Simulation summary

Fe3GeTe2 (space group P6_3/mmc)
functional: r2SCAN with spin-orbit coupling, self-consistent
self-consistent anisotropy constant K in r2SCAN: 0.21 MJ/m³
self-consistent anisotropy energy per magnetic atom in r2SCAN: 0.050 meV

FeB4 (space group Pnnm), +1% uniaxial strain along [010]
functional: OFR2
density of states within about 0.2 eV of the Fermi level: 0.368 states/eV per atom
energy relative to the unstrained cell: 1.442 meV/atom
uniaxial stress, positive in tension: 6.750 GPa